Calculated properties

KCa2InBr6 (R3), keeping the KSr2InBr6 lattice; DFT-PBEsol; lowest ω_opt(Γ) (< 0 if imaginary) 31.95 cm-1; average electronic part of the relative permittivity 3.223; n∞ (orientational average) 1.795; signed birefringence (nε − nω) -0.018